When FrLaS2 in P63/mmc is calculated with PBEsol, the lowest optical phonon frequency at Γ (imaginary shown as negative) is 34.73 1/cm, the one-third of the trace of the high-frequency dielectric tensor is 5.164, the zero-frequency electronic refractive index (directional average) is 2.272 and the birefringence Δn (ne − no) is -0.123.

We ran HSE06 on Ba2CoAl in R3m and found that its lowest optical phonon frequency at Γ (imaginary shown as negative) is 30.23 1/cm.

We ran HISS on Ta2MoN3 in R32 (-1% uniaxial strain along [0001]) and found that its lowest optical phonon frequency at Γ (imaginary shown as negative) is 188.9 1/cm.

We ran r2SCAN+D3(BJ)-ATM on elpasolite Cs2NaInBr6 and found that its lowest optical phonon frequency at Γ (imaginary shown as negative) is 10.33 1/cm, its one-third of the trace of the high-frequency dielectric tensor is 3.137, its zero-frequency electronic refractive index (directional average) is 1.771 and its birefringence Δn (ne − no) is 0.000.

When SnGe4 in R3m is calculated with PET-OMat-S (machine-learned potential), the lowest optical phonon frequency at Γ (imaginary shown as negative) is 34.74 1/cm.

When SrLaAg2Ga2 in P-3m1 (+1.2% uniaxial strain along [11-20]) is calculated with HSE06, the lowest optical phonon frequency at Γ (imaginary shown as negative) is 72.57 1/cm.

When PbSi4C in Imm2 (-3.6% uniaxial strain along [010], other dimensions held) is calculated with PBEsol, the lowest optical phonon frequency at Γ (imaginary shown as negative) is 50.79 1/cm.

We ran r2SCAN on Cr4N in Cmmm (at 5 GPa) (remark: doubtful) and found that its lowest optical phonon frequency at Γ (imaginary shown as negative) is -84.90 1/cm.

We ran HSE06 on Ni3Pd in I4/mmm (remark: doubtful: the run may have ended in a false, metastable or unconverged electronic or spin state) and found that its lowest optical phonon frequency at Γ (imaginary shown as negative) is 142.3 1/cm.

We ran PBEsol on Pd2Cd5Au in Cmmm and found that its lowest optical phonon frequency at Γ (imaginary shown as negative) is 38.64 1/cm.

When Ga5PSb4 in Cm is calculated with PET-OMAD-S (machine-learned potential), the lowest optical phonon frequency at Γ (imaginary shown as negative) is 46.88 1/cm.

We ran PBEsol on SrInF6 in Fm-3m and found that its lowest optical phonon frequency at Γ (imaginary shown as negative) is 30.00 1/cm.

We ran PET-OMat-S (machine-learned potential) on Zn2SbFe3O8 in R-3m and found that its lowest optical phonon frequency at Γ (imaginary shown as negative) is 128.5 1/cm.

In the lab, CsScS2O8 (trigonal, anhydrous alum type, P321) shows a refractive index of 1.56 (single crystal, at 589 nm, along c). We ran r2SCAN+D3(BJ)-ATM on CsScS2O8 in P-3m1 and found that its lowest optical phonon frequency at Γ (imaginary shown as negative) is -86.97 1/cm, its one-third of the trace of the high-frequency dielectric tensor is 2.506, its zero-frequency electronic refractive index (directional average) is 1.583 and its birefringence Δn (ne − no) is -0.037.

When Ti2TaW3 in P3m1 is calculated with PBEsol, the lowest optical phonon frequency at Γ (imaginary shown as negative) is 123.1 1/cm, the basal-plane ρe-ph at 300 K is 18.68 micro-ohm cm, the c-axis electron-phonon resistivity at 300 K is 17.18 micro-ohm cm, the λep is 0.447 and the electronic mean free path at T = 300 K is 4.884 nm.

We ran PBEsol on Li3Cu in Pmm2 and found that its lowest optical phonon frequency at Γ (imaginary shown as negative) is 62.42 1/cm.

We ran r2SCAN+D3(BJ) on 1T-hafnium(IV) sulfide (-4.5% uniaxial strain along [11-20]) and found that its lowest optical phonon frequency at Γ (imaginary shown as negative) is 155.5 1/cm, its isotropic average of the lattice thermal conductivity tensor at 300 K is 15.41 W/mK and its directionally averaged lattice thermal conductivity at 300 K without isotope scattering is 15.54 W/mK.

We ran r2SCAN on BaAuO4 in P-1 and found that its lowest optical phonon frequency at Γ (imaginary shown as negative) is 66.37 1/cm.

We ran SevenNet-0 (machine-learned potential) on LaAg2GeSi in I4mm (+1.2% biaxial strain in the (001) plane) and found that its lowest optical phonon frequency at Γ (imaginary shown as negative) is 62.30 1/cm.

We ran BEEF-vdW on elemental bismuth-I (+1.5% uniaxial strain along [1-100]) and found that its lowest optical phonon frequency at Γ (imaginary shown as negative) is 76.95 1/cm.

We ran PBEsol on Mg5Cu3 in Cmmm and found that its lowest optical phonon frequency at Γ (imaginary shown as negative) is 39.22 1/cm.

When NbReSSe3 in P3m1 is calculated with r2SCAN+D3(BJ), the lowest optical phonon frequency at Γ (imaginary shown as negative) is 26.76 1/cm.

When Rb2InGaH4 in Amm2 (on the lattice of K2InGaH4) is calculated with PBEsol, the lowest optical phonon frequency at Γ (imaginary shown as negative) is 71.70 1/cm.

We ran PBEsol on Sr4Br3Cl5 in Pm and found that its lowest optical phonon frequency at Γ (imaginary shown as negative) is 29.19 1/cm, its one-third of the trace of the high-frequency dielectric tensor is 3.000 and its zero-frequency electronic refractive index (directional average) is 1.732.